Simulation summary

Q: What does r2SCAN meta-GGA give for Y2IrZn in P2_1/m, no. 11?
A: The volume is 22 Å³ per atom.